formula  space group  system  lab value  functional  remark  result
Y5ScRu6  Immm  -  -  r2SCAN  -  interband ε_2 at 3 eV 8.9; interband ε_2 at 5 eV 11
Sb6O13  P2_1/m  -  -  r2SCAN  -  average net Bader charge per Sb atom 2.77 e; average net Bader charge per O atom -1.28 e
Cs3SmSb2O6  P-3m1  -  -  HSE06  4f levels left out  theoretical E_g^dir 3.93 eV; bandgap calculated with spin–orbit coupling (SOC) 3.85 eV; theoretical smallest direct gap including spin–orbit coupling (SOC) 3.88 eV
Fe3Ni3C2  P312  2/2 superlattice  -  SevenNet-l3i5 (machine-learned potential)  -  Hill shear modulus 72.88 GPa; polycrystalline Young's modulus (Hill) 195.9 GPa; Poisson's ratio (Voigt–Reuss–Hill average) 0.344; longitudinal sound speed in the polycrystalline material 6.291 km/s; transverse wave speed c_T in a polycrystalline solid 3.067 km/s; elastic Debye temperature θ_D 478.6 K
Ba4PdGa4  P42/nmc  -  -  r2SCAN  -  enthalpy of formation -0.5 eV per atom
columbite TiO2  -  -  TiO2 (phase not stated): thermal conductivity 8.4 W/(m K) (300 K, not direction-resolved)  r2SCAN  -  minimum optical phonon frequency ω_min at the Γ point (imaginary modes negative) 147.6 cm^-1; mean κ_lat (T = 300 K) 7.765 W m-1 K-1; average κ_L at room temperature (isotopically pure) 7.794 W m-1 K-1
CaRhIrGa2  P4/nmm  -  -  r2SCAN  -  elastic stiffness constant C11 166 GPa; elastic stiffness constant C12 87.6 GPa; elastic stiffness constant C13 114 GPa; elastic stiffness constant C33 170 GPa; elastic stiffness constant C44 30.2 GPa; elastic stiffness constant C66 38.0 GPa
KTaOBr4  C2  -  -  r2SCAN+rVV10 shifted to the HSE06 gap  -  lowest photon energy with direct absorption coefficient α_dir ≥ 1 μm⁻¹ 3.35 eV; theoretical offset of the absorption onset above the band gap 0.11 eV; lowest photon energy with direct absorption coefficient α_dir ≥ 10 μm⁻¹ 3.53 eV; absorption coefficient at 589 nm from direct transitions 0.00 per μm; ideal solar cell efficiency for a 0.5 μm thick absorber with direct absorption only 2.0 %